First-principles data

NaCrPuO6 (C2/c) by r2SCAN+U => volume per atom 14.8 Å³/atom
Cu11Mn13O32 (R32) by r2SCAN+U => maximum local magnetic moment 4.19 Bohr magnetons, magnetization 0.57 T, E(lowest non-FM order) − E(FM) -19 meV per magnetic atom